Computed values

DFT (r2SCAN) predicts that tetragonal ZrFeGe₂ (space group P4/nmm) has a nearest neighbours (Fe–Ge) of 2.50 Å, a nearest neighbours (Ge–Ge) of 2.64 Å and a nearest neighbours (Zr–Ge) of 2.79 Å.
DFT (r2SCAN) predicts that tetragonal MnRu₂Ir₅ (space group I4/mmm) has a nearest neighbours (Ru–Ir) of 2.67 Å and a nearest neighbours (Mn–Ir) of 2.69 Å.
DFT (r2SCAN) predicts that ScMn6Al6 (space group Imm2) has a nearest neighbours (Mn–Mn) of 2.48 Å, a nearest neighbours (Mn–Al) of 2.58 Å and a nearest neighbours (Sc–Al) of 2.94 Å.
DFT (r2SCAN) predicts that UNp3N4 (space group I4/mmm) has a nearest neighbours (U–N) of 2.40 Å and a nearest neighbours (Np–N) of 2.46 Å.